Simulation summary

When Pb5S2Se3 [I4/mmm] is calculated with AM05, the volume of the conventional unit cell is 549.8 Å³, the number of formula units Z is 2 and the volume per atom is 27.49 Å³.
We ran DFT (PBEsol) on In2YAl3N6 [Cm] and found that its cell volume (Z = 2) is 314.1 Å³.
We ran MACE-MPA-0 (machine-learned potential) on tantalum titanium silicide (TaTiSi2) [Cmmm] and found that its unit cell volume (Z = 2) is 121.1 Å³.
We ran DFT (r2SCAN) on RbK3As2O5 [Cm] and found that its unit cell volume is 436.3 Å³ and its number of atoms in the cell is 22.
When Sc2HfZn6 intermetallic [P6/mmm] is calculated with DFT (r2SCAN), the unit cell volume is 151.5 Å³ and the number of formula units Z is 1.
We ran GFN1-xTB (tight binding) on WMoS3Se [Cm] (remark: doubtful: it relaxed to a cell whose proportions differ from the given one's by over 8%) and found that its volume of the conventional unit cell is 421.1 Å³ and its number of formula units Z is 4.
When ordered BaZn2Al0.5Ga0.5Ge [Amm2] is calculated with DFT (r2SCAN), the unit-cell volume is 436.7 Å³ and the number of atoms in the cell is 20.
We ran DFT (PBEsol) on HfMn2Zn3 intermetallic [P4/mmm] (remark: not the ground state) and found that its cell volume V is 86.06 Å³, its number of atoms in the cell is 6 and its volume per atom is 14.34 Å³.
We ran revPBE on cesium gadolinium cadmium selenide (CsGdCdSe3) [Cmcm] and found that its unit cell volume (Z = 4) is 845.3 Å³.
When Zr2RuHg intermetallic [P4/mmm] is calculated with SCAN+rVV10, the volume of the unit cell (4 atoms) is 76.29 Å³.
When Mg3MoN3 [Cmcm] is calculated with r²SCAN-L, the unit cell volume is 320.4 Å³, the number of formula units Z is 4 and the volume per atom is 11.44 Å³.
When HfTiInN [P-3m1] is calculated with DFT (PBEsol), the volume of the conventional unit cell is 122.2 Å³, the number of atoms in the cell is 8 and the volume per atom is 15.27 Å³.
We ran r²SCAN+U+rVV10 on iron chromium oxide (Fe2Cr3O12) [C2/c] and found that its conventional cell volume (Z = 4) is 999.6 Å³.
We ran PET-OMat-S (machine-learned potential) on rocksalt HfC and found that its unit-cell volume (Z = 4) is 100.2 Å³.
We ran DFT (PBE) on PtBi2 intermetallic [I4/mmm] and found that its unit-cell volume (6 atoms) is 154.6 Å³ and its volume per atom is 25.76 Å³.
When CsTaB6O12 [P-31c] is calculated with r²SCAN+rVV10, the volume of the conventional unit cell is 495.2 Å³ and the number of atoms in the cell is 40.
We ran DFT (r2SCAN) on Mn8V3CrIr4 intermetallic [Pm-3m] (remark: doubtful) and found that its conventional cell volume (16 atoms) is 222.3 Å³.
When LaTi2Al20 intermetallic [Fd-3m] is calculated with vdW-DF-cx, the unit-cell volume (Z = 8) is 3172 Å³.
When Fe4Co4SiGe3 [Pm] is calculated with DFT (r2SCAN), the volume of the conventional unit cell (12 atoms) is 141.5 Å³.
When rhodium silicide (RhSi2) [Fm-3m] is calculated with DFT (PBEsol), the unit cell volume is 178.9 Å³ and the number of atoms in the cell is 12.
When Ba2SnRuO6 [Fm-3m] is calculated with SevenNet-l3i5 (machine-learned potential), the unit cell volume (Z = 4) is 566.4 Å³ and the volume per atom is 14.16 Å³.
We ran DFT (PBE) on manganese nickel phosphide (MnNiP) [Pnma] and found that its unit-cell volume is 136.4 Å³ and its number of formula units Z is 4.
When HfAl2Ga6 intermetallic [P6/mmm] is calculated with DFT (r2SCAN), the cell volume is 152.7 Å³ and the number of atoms in the cell is 9.
We ran r²SCAN+U on vanadium tungsten oxide (VWO4) [C2/m] and found that its volume of the unit cell (Z = 4) is 305.5 Å³.
We ran MACE-MPA-0 (machine-learned potential) on ruthenium aluminum boride (RuAl2B6) [R-3m] and found that its conventional cell volume (hexagonal axes, Z = 3) is 227.6 Å³ and its volume per atom is 8.430 Å³.
We ran revTPSS on lead copper oxide (PbCu2O2) [C2/c] and found that its volume of the unit cell is 290.0 Å³ and its number of atoms in the cell is 20.
We ran DFT (r2SCAN) on barium tungsten selenide (BaWSe4) [I4_1/amd] and found that its cell volume (Z = 4) is 877.4 Å³ and its volume per atom is 36.56 Å³.
When nickel molybdenum phosphide (NiMoP2) [P6_3/mmc] is calculated with DFT-LDA, the unit-cell volume is 103.5 Å³ and the number of formula units Z is 2.
We ran PET-OMat-S (machine-learned potential) on sudburyite (PdSb) [P63/mmc] and found that its cell volume (Z = 2) is 84.27 Å³.
When AuCu5 intermetallic [P4/mmm] is calculated with DFT (r2SCAN), the cell volume (6 atoms) is 75.23 Å³ and the volume per atom is 12.54 Å³.
When In2GaN2As [P3m1] is calculated with DFT-LDA, the unit-cell volume is 103.9 Å³ and the number of atoms in the cell is 6.
When Ge4S3Te [C2/c] is calculated with DFT (PBEsol), the cell volume V is 680.4 Å³ and the number of formula units Z is 4.